Calculated properties

crystal, symmetry, method, remark, result
hexagonal Mo3RbS3, "P63/m, No. 176", PBEsol, -, magnetic moment 0.00 μB per formula unit
monoclinic SnVS4, "P2/m, No. 10", LDA, another spin order may be lower, net magnetic moment 0.53 μB per formula unit
tetragonal MnMoAs, "P4/nmm, No. 129", PBEsol, -, magnetic moment 0.00 μB/formula unit
orthorhombic Zn3NiLa3, "Imm2, No. 44", r²SCAN, -, total magnetic moment 0.00 μB per formula unit
cubic FeMnAcBaO6, "F-43m, No. 216", r²SCAN, -, total magnetic moment 8.0 μB/formula unit
rhombohedral RuYBa3O6, "R-3c, No. 167", r²SCAN, -, magnetic moment 1.00 μB/formula unit
triclinic Sn5Cd2O9Te2, "P1, No. 1", r2SCAN+rVV10, -, magnetic moment 0.00 μB/formula unit
rhombohedral Cu2MnSO6, "R3, No. 146", mBEEF, another spin order may be lower, net moment 6.95 μB per formula unit
cubic Ba2K2O3, "I213, No. 199", r²SCAN, -, total magnetic moment per formula unit 0.00 μB
hexagonal CaSHBr, "P63mc, No. 186", r2SCAN+rVV10, -, net magnetic moment 0.00 μB per formula unit
tetragonal SmTeF, "P4/nmm, No. 129", vdW-DF2, other calculations of this phase find no net moment, magnetic moment per formula unit 5.27 μB
hexagonal BI3, "P63/m, No. 176", r2SCAN+rVV10, -, total magnetic moment per formula unit 0.00 μB
orthorhombic Ru2FeSc3Si3, "Amm2, No. 38", r2SCAN+SOC, -, magnetic moment 0.47 μB per formula unit
rhombohedral TiHfFe2O6, "R3, No. 146", LDA, "doubtful: the run may have ended in a false, metastable or unconverged electronic or spin state; another spin order may be lower", total spin moment 4.00 μB per formula unit
HfTiV2O8, P2, PBEsol, another spin order may be lower, net magnetic moment 2.00 μB per formula unit
monoclinic Co2BiNa3O6, "C2/m, No. 12", PBE+U, another spin order may be lower, total spin moment 6.0 μB per formula unit
orthorhombic CdRbBr3, "Pnma, No. 62", r²SCAN, -, total magnetic moment 0.00 μB/formula unit
orthorhombic CuLiO2, "Pnma, No. 62", r²SCAN, -, net magnetic moment 0.00 μB per formula unit
L11 CuNi, -, PBEsol, -, magnetic moment 0.00 μB per formula unit
rhombohedral SnBi2Te4, "R-3m, No. 166", r2SCAN+rVV10, -, total magnetic moment per formula unit 0.00 μB
hexagonal V2Ti2AlN3, "P63/mmc, No. 194", r2SCAN+rVV10, -, total spin moment 0.00 μB/formula unit
Cu2MgI4, P-3m1, r2SCAN+rVV10, -, total spin moment 0.00 μB/formula unit
hexagonal Mo3GaN5, "P-6m2, No. 187", r²SCAN, -, magnetic moment 0.00 μB per formula unit
BiZn2FeO5, P63/mmc, r2SCAN+U, -, magnetic moment per formula unit 0.00 μB
monoclinic C3N3Br3, "C2/c, No. 15", r2SCAN+rVV10, -, net magnetic moment per formula unit 0.00 μB
Tl2Co5O10, P-1, r²SCAN, -, net moment 0.00 μB/formula unit
La2NiSiO6, R-3, r²SCAN, -, magnetic moment 0.00 μB per formula unit
hexagonal Fe3Ti2Si, "P63/mmc, No. 194", r²SCAN, -, net moment per formula unit 4.04 μB
CaCu3Ni4O12, Im-3, r2SCAN+U, -, magnetic moment 3.0 μB per formula unit
tetragonal SnCoPd, "P4/nmm, No. 129", PBEsol, other calculations of this phase find no net moment, net magnetic moment per formula unit 0.87 μB
Hf7SnB12Sb, P3m1, PBEsol, -, total spin moment per formula unit 0.00 μB
tetragonal Ga2ZnTa, "P4/mmm, No. 123", PBEsol, -, net moment 0.00 μB per formula unit